Calculations on orthorhombic CsCe2CuTe4 in Cmcm, #63 with r2SCAN+rVV10 yield a formation energy of -1.40 eV/atom. With r²SCAN, we obtain for SrCu2S2 in P-3m1 a magnetic moment of 0.00 μB/atom. With r²SCAN, we obtain for cubic MgNbRuIr in F-43m, #216 a longitudinal speed of sound in a polycrystal of 5.823 km/s, a transverse speed of sound in a polycrystal of 3.248 km/s and an elastic Debye temperature of 434.5 K. Calculations on triclinic MnNb3(PO4)6 in P1, #1 with r2SCAN+U yield an electrons per atom (filled shells, O 2p) of 5.0 and a band centre from the valence band top (filled shells, O 2p) of -3.99 eV. Calculations on trigonal Cs3TlV2O8 in P-3m1, #164 with r²SCAN yield an electrons per atom (filled shells, V 3d) of 3.0, a band centre from the valence band top (filled shells, V 3d) of -2.61 eV, an electrons per atom (filled shells, O 2p) of 4.9 and a band centre from the valence band top (filled shells, O 2p) of -1.58 eV. With r²SCAN, we obtain for tetragonal Sc3Ni2Ga(110) surface in P4/mmm, #123 (6.7-Å-thick slab) a surface energy of 1.40 J/m2. Calculations on CoGa3/InAlAs2(001) with r2SCAN with HSE06 band edges (remark: this method failed its lab check) yield an electron barrier of 0.55 eV and a hole barrier of 0.81 eV. With r²SCAN, we obtain for monoclinic Na5InS4 in P2_1/m, #11 a distance to the next valence band of 0.15 eV. With r²SCAN, we obtain for orthorhombic Ba4InSbO8(010) surface in Cmmm, #65 a surface ionization energy of 3.64 eV. Calculations on Ca2Fe2O7 in Imma (at 300 K) with r2SCAN+U yield a median free path (heat carriers) of 18 nm, a median speed (heat carriers) of 4.0 km/s and a median lifetime (heat carriers) of 3.1 ps. Calculations on cubic BaSrNb2O6 in Fm-3m, #225 (pressure: 7.5 GPa) with r²SCAN yield a lowest optical phonon at the zone centre (negative if imaginary) of 70.93 cm⁻¹. With r2SCAN+rVV10, we obtain for La5As4Se in Immm a density of 6.11 g/cm³, an energy above competing phases of 4 meV/atom, a cohesive energy of 5.57 eV/atom and a states at Fermi level of 0.23 per eV per atom.